At the r2SCAN meta-GGA level, CrGe3 (Pmma) (remark: the magnetic order is undecided) shows a magnetic moment of 0.00 μB/formula unit.

According to r2SCAN meta-GGA, manganese(II) hexacyanoosmate(II) (P-31m) has a magnetic moment of 0.00 μB/formula unit.

At the rev-vdW-DF2 level, cadmium perrhenate (P-3m1) shows a magnetic moment of 0.00 μB/formula unit.

At the DFT (PBE) level, cesium silver sulfide (Cs12Ag2S5) (Imm2) shows a magnetic moment of 0.00 μB/formula unit.

According to r²SCAN+rVV10, Na2TeCl6 (P-31m) has a magnetic moment of 0.00 μB/formula unit.

At the DFT (PBE) level, vanadium aluminum boride (V2AlB6) (C2/m) shows a magnetic moment of 0.00 μB/formula unit.

According to r2SCAN meta-GGA, copper(I) hexafluoroarsenate (R-3m) has a magnetic moment of 0.00 μB/formula unit.

At the r²SCAN+rVV10 level, PdSeS (C2/m) shows a magnetic moment of 0.00 μB/formula unit.

At the TASK level, NaRuF6 (R-3) (remark: other calculations of this phase find no net moment) shows a magnetic moment of 3.00 μB/formula unit.

At the r2SCAN meta-GGA level, cesium titanium oxide (Cs2Ti5O10) (Cmcm) (remark: the magnetic order is undecided) shows a magnetic moment of 2.00 μB/formula unit.

At the r2SCAN meta-GGA level, MgCrCo2P2 (P21/m) shows a magnetic moment of 0.00 μB/formula unit.

At the r²SCAN+U level, manganese rhodium zirconium oxide (MnRhZrO5) (R3m) (remark: the magnetic order is undecided) shows a magnetic moment of 4.5 μB/formula unit.

According to DFT (PBEsol), VW3Se5Te3 (P3m1) (remark: another spin order may be lower) has a magnetic moment of 0.94 μB/formula unit.

According to r2SCAN meta-GGA, Na2Mg3Pb2 (P21/m) has a magnetic moment of 0.00 μB/formula unit.

At the r2SCAN meta-GGA level, yttrium indium tungsten nitride (YInW2N6) (P31m) (remark: the magnetic order is undecided) shows a magnetic moment of 0.35 μB/formula unit.

At the r2SCAN meta-GGA level, TiNbCrMnNi (P1) shows a magnetic moment of 1.44 μB/formula unit.

According to r2SCAN meta-GGA, thorium ruthenium silicide (ThRu2Si2) (I4/mmm) has a magnetic moment of 0.00 μB/formula unit.

According to r2SCAN meta-GGA, GeSiO4 (C2) has a magnetic moment of 0.00 μB/formula unit.

According to r2SCAN meta-GGA, iron cobalt silicide (Fe6CoSi) (P4/mmm) has a magnetic moment of 16.97 μB/formula unit.

At the r2SCAN meta-GGA level, BaSiAs2 (I-42d) shows a magnetic moment of 0.00 μB/formula unit.

According to r²SCAN+rVV10, hafnium nickel antimonide (Hf3Ni3Sb4) (I-43d) has a magnetic moment of 0.00 μB/formula unit.

According to DFT (PBEsol), FePtNi6 (P4/mmm) (remark: doubtful) has a magnetic moment of 7.02 μB/formula unit.

At the r²SCAN+U+rVV10 level, Tl3Cu2MnBr9 (P-3m1) shows a magnetic moment of 0.00 μB/formula unit.

According to r²SCAN+U+rVV10, potassium manganese actinium chloride (KMnAcCl6) (P-31c) has a magnetic moment of 0.00 μB/formula unit.